Calculated properties

Calculations on the La-Ag-Au compound LaAgAu [P-6m2] with r2SCAN meta-GGA yield a Re(ε) at 633 nm of -7.7 and an imaginary part of the dielectric function at 633 nm of 7.8.

As measured, C (R-3m) has a = 2.456, c = 10.044 Å (rhombohedral graphite). As measured, C (graphite, P63/mmc) has a density of 2.267 g/cm³ (288 K, natural mineral). With r²SCAN+rVV10, we obtain for rhombohedral graphite (C) a cell parameter a of 2.458 Å, a cell parameter along the c axis of 9.942 Å, a calculated density of 2.301 g/cm^3, an average nearest-neighbour interatomic distance of 1.419 Å, a shortest center-to-vertex distance in the C coordination polyhedron of 1.419 Å and a maximum first-shell bond length around carbon of 1.419 Å.